Computed values

| formula | symmetry | method | optical absorption per unit volume of a small spherical particle in water between 400 and 700 nm [μm²/μm³] | optical absorption per unit volume of a small spherical particle in water between 700 and 1350 nm [μm²/μm³] |
|---|---|---|---|---|
| Au8In2Sn | Immm, orthorhombic | r2SCAN | 18 | 2.5 |